film of P41212 TeO2(101) on P42/mnm MgF2(100); r²SCAN+rVV10; interface separation energy 0.419 J m-2; minimum interfacial distance 2.20 Å; interface dipole Δ -1.04 eV
film of Pnma GeS(100) on R3m InGaZnO4(11-20); r²SCAN+rVV10; interface separation energy 0.69 J m-2; minimum interfacial distance 1.92 Å; interface dipole Δ 0.09 eV